DFT results

| crystal | symmetry | method | result |
|---|---|---|---|
| bismuth nickel rhenium oxide (BiNiReO6) | Cc | r2SCAN+U | cell volume V (36 atoms) 541.8 Å³ |
| cesium hexafluoroosmate(V) | R-3m | HSE12 | cell volume V (hexagonal axes) 473.0 Å³; number of formula units Z 3; volume per atom 19.71 Å³ |
| Y3Rh3Ga8 intermetallic | Immm | DFT-r2SCAN | cell volume V 499.0 Å³; number of atoms in the cell 28 |
| hafnium zirconium vanadium selenide (HfZrVSe6) | R3 | r2SCAN+D3(BJ) | cell volume V (hexagonal axes) 633.0 Å³; number of formula units Z 3 |
| Sn4S5Se2Te | P3m1 | r2SCAN+D3(BJ) | cell volume V 298.6 Å³; number of formula units Z 1 |
| iridium aluminum germanide (Ir2Al2Ge) | P-3m1 | DFT-HSE06 | cell volume V 77.41 Å³; number of atoms in the cell 5 |
| In5GaAs2Sb4 | C2 | DFT (LDA) | cell volume V (Z = 2) 733.6 Å³ |
| hafnium platinum gallium antimonide (Hf2Pt2GaSb) | I-42d | DFT-PBEsol | cell volume V (Z = 4) 482.1 Å³ |
| TaCr2Si6 | C222 | DFT-r2SCAN | cell volume V (Z = 2) 228.6 Å³ |
| RuTaCN | P63mc | SevenNet-l3i5 (machine-learned potential) | cell volume V (8 atoms) 95.80 Å³ |
| Au3CuSn4 intermetallic | P2/m | DFT-r2SCAN | cell volume V (8 atoms) 175.6 Å³; volume per atom 21.95 Å³ |
| barium strontium platinum oxide (BaSrPtO3) | C2/m | DFT-PBEsol | cell volume V 384.7 Å³; number of atoms in the cell 24 |
| CdGeBi2 | I-42d | MACE-MPA-0 (machine-learned potential) | cell volume V (16 atoms) 570.5 Å³ |
| L21 ScCu2In | - | PET-OMat-S (machine-learned potential) | cell volume V (16 atoms) 263.2 Å³ |
| In7N2P4As | R3m | DFT-HSE06 | cell volume V (hexagonal axes) 964.1 Å³; number of atoms in the cell 42 |
| antimony | Pm-3m | DFT-PBEsol | cell volume V 28.73 Å³; number of atoms in the cell 1; volume per atom 28.73 Å³ |
| Cd3MgSeTe3 | Pmm2 | OFR2 | cell volume V 258.2 Å³; number of formula units Z 1; volume per atom 32.28 Å³ |
| pentatitanium trisilicide | P63/mcm | DFT-r2SCAN | cell volume V 245.3 Å³; number of formula units Z 2 |
| Cd6SSe3Te2 | P3m1 | PET-OMAD-S (machine-learned potential) | cell volume V 280.6 Å³; number of formula units Z 1 |
| tin lead germanide (SnPb3Ge4) | P3m1 | r2SCAN+rVV10 | cell volume V 243.6 Å³; number of formula units Z 1 |
| Fe3Co2Mn | P-3m1 | DFT-r2SCAN | cell volume V 70.35 Å³; number of atoms in the cell 6 |
| ordered CuTe0.5Se1.5 | P21 | HSE06+D3 | cell volume V 232.1 Å³; number of atoms in the cell 12; volume per atom 19.34 Å³ |
| Ba3TaTi2O9 | P4/mmm | DFT-r2SCAN | cell volume V (Z = 1) 197.9 Å³ |
| PbSeS12 | Cm | DFT-PBE | cell volume V (Z = 2) 942.5 Å³ |